First-principles data

hexagonal Pd₂Ge was studied in hybrid DFT (HSE06), where its unit cell volume equals 134.2 Å³, its number of atoms in the cell equals 9 and its volume per atom equals 14.91 Å³.
Within PET-OMAD-S (machine-learned potential), IrPtB₄ [Pmm2, no. 25] is found to have a unit cell volume (6 atoms) of 57.45 Å³ and a volume per atom of 9.575 Å³.
PtNiGe [Pmmn, no. 59] was studied in PET-OMat-S (machine-learned potential), where its unit cell volume (Z = 2) equals 85.37 Å³.
Within DFT (r2SCAN), GdCrC2 [P63/mmc] is found to have a unit-cell volume of 98.08 Å³ and a number of formula units Z of 2.
RuPt₃Al₄ [P4/mmm, no. 123] was studied in optPBE-vdW, where its volume of the conventional unit cell equals 115.7 Å³ and its number of formula units Z equals 1.
Hf₃SnO₈ [Amm2, no. 38] was studied in DFT-PBEsol, where its unit cell volume (24 atoms) equals 263.8 Å³.
Ti₃Ni₂Ga [P4/mmm, no. 123] was studied in BEEF-vdW, where its volume of the unit cell equals 86.71 Å³, its number of atoms in the cell equals 6 and its volume per atom equals 14.45 Å³.
Fe₂Mo₂O₉ [Immm, no. 71] was studied in r2SCAN+U, where its unit cell volume equals 589.2 Å³, its number of formula units Z equals 2 and its volume per atom equals 22.66 Å³.
Within r2SCAN+U, YFe₁₅InSi₁₅O₄₈ [P1, no. 1] is found to have a unit cell volume of 896.0 Å³ and a number of formula units Z of 1.
HgZnSe₂ [P3m1, no. 156] was studied in DFT-PBE, where its unit cell volume equals 107.9 Å³ and its number of formula units Z equals 1.
Within DFT (r2SCAN), La(CN₂)F [Cmcm, no. 63] is found to have a unit cell volume (20 atoms) of 265.6 Å³.
Na9O3(PO4) [P-4m2] was studied in DFT-PBEsol, where its volume of the unit cell (17 atoms) equals 272.9 Å³.
Hf₃TiCN₃ [I4mm, no. 107] was studied in PET-OMat-S (machine-learned potential), where its unit cell volume equals 183.5 Å³ and its number of atoms in the cell equals 16.
Within DFT-PBE, LiCo₄Ge₆ [I4̄2m, no. 121] is found to have a conventional cell volume of 327.4 Å³, a number of atoms in the cell of 22 and a volume per atom of 14.88 Å³.
Within DFT-PBEsol, Nb3CN [R3m] is found to have a volume of the conventional unit cell (hexagonal axes, Z = 3) of 186.8 Å³.
Within vdW-DF3-opt2, L12 YTl₃ is found to have a unit cell volume (Z = 1) of 105.1 Å³.
Within DFT-PBEsol, Cu₂InGaSe₄ [I4̄, no. 82] is found to have a cell volume V of 362.7 Å³, a number of atoms in the cell of 16 and a volume per atom of 22.67 Å³.
germanium-IV was studied in DFT-PBEsol, where its unit cell volume equals 335.4 Å³, its number of atoms in the cell equals 16 and its volume per atom equals 20.97 Å³.
Within DFT-PBE, HfPtGe2 [Pmn21] is found to have a volume of the conventional unit cell (8 atoms) of 145.8 Å³ and a volume per atom of 18.23 Å³.
Sr₂Ir₃O₈ [C2/m, no. 12] was studied in DFT (r2SCAN), where its cell volume equals 364.3 Å³, its number of atoms in the cell equals 26 and its volume per atom equals 14.01 Å³.
Within hybrid DFT (HSE06), Fr₂Zn₂Te₃ [C2/m, no. 12] is found to have a volume of the unit cell of 553.2 Å³ and a number of atoms in the cell of 14.
Within r2SCAN+U, InVF₃ [Pm3̄m, no. 221] is found to have a volume of the unit cell (5 atoms) of 73.40 Å³.
NiCuSn [P3m1, no. 156] was studied in DFT (r2SCAN), where its cell volume equals 46.88 Å³, its number of atoms in the cell equals 3 and its volume per atom equals 15.63 Å³.
Within DFT-PBEsol, ZrTaC₂ [P3̄m1, no. 164] is found to have a volume of the unit cell (12 atoms) of 141.5 Å³.
Zr4CP4 [I4/mmm] was studied in PET-OMAD-S (machine-learned potential), where its unit cell volume equals 424.5 Å³ and its number of atoms in the cell equals 18.
Na₂AuF₈ [C2/m, no. 12] was studied in DFT (r2SCAN), where its cell volume V (22 atoms) equals 306.9 Å³ and its volume per atom equals 13.95 Å³.
La₂MgBi₅ [Cmmm, no. 65] was studied in r2SCAN+rVV10, where its unit cell volume (Z = 2) equals 481.0 Å³.
Cs₃K₂AgSb₂ [R3̄m, no. 166] was studied in MACE-MPA-0 (machine-learned potential), where its unit cell volume (hexagonal axes) equals 1015 Å³ and its number of formula units Z equals 3.
BeAl2SiO6 [I41/amd] was studied in DFT (r2SCAN), where its unit cell volume (Z = 8) equals 680.0 Å³.
Zr₃CdO [Pm3̄m, no. 221] was studied in DFT (r2SCAN), where its volume of the unit cell (5 atoms) equals 90.20 Å³ and its volume per atom equals 18.04 Å³.
Within rev-vdW-DF2, CSe2 [P63/mmc] is found to have a volume of the conventional unit cell of 97.31 Å³, a number of atoms in the cell of 6 and a volume per atom of 16.22 Å³.
Ti3N4 [P-3m1] was studied in DFT (r2SCAN), where its cell volume equals 66.64 Å³ and its number of atoms in the cell equals 7.